monoclinic K₂Tl₂IrO₆ in C2/m, monoclinic by r²SCAN => degree of spin polarization of the current -100 %
Ba3CrS5 in P63/mcm by r²SCAN+rVV10 => degree of spin polarization of the current -3 %
monoclinic TlCe₄S₈ in C2/m, monoclinic by r²SCAN+rVV10 => degree of spin polarization of the current 100 %